Calculated properties

1. (NbₓFe₁₋ₓ)₂O₅ (x = 0.75) [C2/c, #15], disordered solid solution: DFT (r2SCAN) V/N 11.3 Å³/atom